{"compound": "NiMgO₂", "space_group": "P4/mmm", "method": "DFT-r2SCAN", "volume of the conventional unit cell [Å³]": 36.44, "number of atoms in the cell": 4}
{"compound": "RaCl₂O₄", "space_group": "C2/m", "method": "DFT-r2SCAN", "volume of the conventional unit cell (14 atoms) [Å³]": 259.1, "volume per atom [Å³]": 18.51}